DFT results

| crystal | symmetry | functional | binding energy of the first direct exciton [eV] | lowest bright exciton energy [eV] | refractive index n at 589 nm with electron-hole interaction | expt. |
|---|---|---|---|---|---|---|
| fcc Ar | Fm-3m | HSE06+BSE | 2.460 | 7.740 | 1.397 | exciton binding energy 2.1 eV (solid, Frenkel exciton, gap minus lowest exciton energy), refractive index 1.29 (solid, at 488 nm, 60 K) |